First-principles data

Formula, Symmetry, Case, Method, Remark, Result
rock-salt NdSb, -, -, r2SCAN+rVV10, -, shortest Nd–Sb bond length 3.18 Å
NiHfAsO6, P4_2nm, -, r2SCAN+U, -, average nickel spin moment with its induced spin polarisation included 1 μ_B
Li4CdZnSn2, P-4m2, -, r2SCAN, -, dNN(Li–Li) 2.81 Å; shortest Li–Sn bond length 2.81 Å; shortest Li–Zn bond length 2.81 Å; shortest Cd–Sn bond length 2.92 Å
Hf4NbSn3, I4/mcm, -, r2SCAN, -, reflectance (λ = 450 nm) 46 %; reflectance (λ = 550 nm) 42 %; reflectance (λ = 633 nm) 44 %; reflectance (λ = 650 nm) 44 %
Sc8ZrN6, R-3, under 4.5 GPa pressure, LDA, -, "near-Fermi-level density of states (DOS, window half-width ≈ 0.4 eV) 0.369 states/eV per atom"
HfAl3/GaAs (100) contact, -, -, r2SCAN, -, interfacial energy σ 0.88 J m-2
NiSi2 (111)/single-layer GeS junction, -, -, r2SCAN+rVV10, the sheet didn't stay whole, unrelaxed work of separation W_sep 1.294 J m-2; monolayer–substrate separation 2.263 Å; WF of the contact 4.702 eV; vacuum level shift on adding the 2D layer -0.210 eV
SrGa2As2, P2/m, electrons, r2SCAN+SOC, "The undoped crystal's own electrons and holes change the coefficient by 10 μV/K or more up to 10¹⁸ per cm³ at 900 K, and the second set's often at heavier doping and lower temperature too. Those values hang on the gap, and on giving electrons and holes the same relaxation time. r2SCAN usually makes a gap too narrow. HSE06 gives these bands a gap of 0.83 eV", largest ratio of power factor to scattering time at 300 K with a thermopower of at least 100 μV/K in magnitude 1.8 ×10¹⁰ W/(m K² s)
Ta5Cr, C2/m, uniaxial [001] strain of -1%, r2SCAN, without LO-TO splitting, top zone-centre optical mode 241 cm^-1
Sr2InSe4, P-1, -, r2SCAN+rVV10, -, volume per atom 28.4 A^3/atom
L21 Co2MnSn, -, -, r2SCAN+DMFT at 600 K with a fixed double counting, -, relative DMFT spectral weight of the magnetic ions at the poorer gap edge (taken as 0 for no gap or a gap set by a wide band) 0.00 %; DMFT average long-lived local moment per Mn atom 3.53 μ_B
MoMnGaC, P6_3mc, -, r2SCAN, -, abs(CQ) for Mn 3.85 MHz; highest pure quadrupole resonance frequency of manganese 1.15 MHz; electric field gradient (EFG) Vzz at gallium nuclei -11.3 ×10²¹ V/m²; Ga quadrupolar asymmetry parameter ηQ 0.00; abs(CQ) for Ga 46.6 MHz; highest pure quadrupole resonance frequency of gallium 23.3 MHz